According to r²SCAN, CuGa₃O₆ (No. 14) has a cell volume of 383.6 Å³ and a number of formula units Z of 4.